Formula  Symmetry  System  Method  Result
LaTiTaN₄  P2₁/c  -  r2SCAN  density 8.09 g/cm³; cohesive energy 6.65 eV/atom
rhombohedral Sb (0001)/monoclinic Cu₂GeS₃ (010)  -  -  r2SCAN+rVV10  shortest distance across 2.68 Å; interface dipole -0.70 eV
KCuAlF₆  Pnma  -  r2SCAN+U  magnetic moment 0.0 μB/atom
CrRuAs₂  Pmn2₁  -  r2SCAN  magnetic moment 0.7 μB/atom
C14H14CoN8O2  P21/c  -  r2SCAN+rVV10 and HSE06  strongest infrared line 2128 cm-1; strongest infrared line's intensity 3968 km/mol; total infrared intensity 10070 km/mol; highest polar longitudinal frequency 3220 cm-1
Y8Ge5P  I-4  -  r2SCAN  mean interband ε2 from 800 to 2500 nm 20
Mg6RhBi2  P-62m  -  r2SCAN  states at the Fermi level per eV per atom of its element (Rh 4d) 0.21; states at the Fermi level per eV per atom of its element (Bi 6s) 0.012; states at the Fermi level per eV per atom of its element (Bi 6p) 0.71
Nb₂Se₉  P-1  holes  HSE06 + spin-orbit coupling  highest power factor over relaxation time (300 K) 6.6 ×10¹⁰ W/(m K² s); highest power factor over relaxation time (600 K) 9.8 ×10¹⁰ W/(m K² s); highest power factor over relaxation time (900 K) 10 ×10¹⁰ W/(m K² s)